Simulation summary

1. C26H34N8NiO6S2 (space group P-1): r2SCAN+rVV10 hole mass mh at 5° off the b-axis 30 m0
2. Ir2Co5 (space group C2/m): DFT (r2SCAN) logarithmic derivative of the magnetic moment with respect to volume 0.48, incompressibility K 224 GPa
3. Y0.51Zr0.29Lu0.12Ti0.08O1.69 glass: r2SCAN with HSE06's shift (remark: a learned potential made the glass) theoretical Tauc gap 4.66 eV, real part of the refractive index at 633 nm 2.063
4. Ag2Cs3F9 (space group P-3m1): hybrid DFT (HSE06) size of the largest magnetic moment inside any silver atomic sphere 0.89 Bohr magnetons, size of the largest magnetic moment inside any fluorine atomic sphere 0.25 Bohr magnetons
5. SrZnO2 (space group Pnma), Dy on Sr's site, in the growth that favours it most: r2SCAN with HSE06 band edges E_form (EF at midgap) 0.06 eV
6. CuHoCaSe3 (space group Cmcm): DFT (r2SCAN) formation energy per atom -1.7 eV per atom
7. RbUCl5 (space group C2/c): r2SCAN+U 4p-projected electron count per Rb site in the occupied bands 6.0, VBM-referenced center of mass of the occupied Rb 4p partial DOS -9.52 eV, 6d-projected electron count per U site in the occupied bands 2.1, 5f-projected electron count per U site in the occupied bands 2.8, VBM-referenced center of mass of the occupied U 5f partial DOS -0.66 eV, 3p-projected electron count per Cl site in the occupied bands 5.4
8. Na2ZnSiTe4 (space group I-4): PET-OMAD-S (machine-learned potential) lowest optical phonon frequency at Γ (imaginary shown as negative) 25.39 cm^-1